With r²SCAN+U, we obtain for CaCo2O4 [P21/m] (temperature: 300) a lattice thermal conductivity along the most conductive direction at 300 K (BTE, r2SCAN+U) of 40.55 W/(m K), a smallest principal value of the r2SCAN+U lattice thermal conductivity tensor at 300 K of 15.82 W/(m K), a κL,max/κL,min (r2SCAN+U, 300 K) of 2.6, a directionally averaged isotopically pure lattice thermal conductivity κ_lat at 300 K from the Boltzmann transport equation with r²SCAN+U of 31.41 W/(m K), a mean fractional phonon linewidth ⟨Γ/ω⟩ at T = 300 K from r²SCAN+U of 0.5 % and a κC/(κP + κC) at T = 300 K (r2SCAN+U phonon BTE) of 1 %.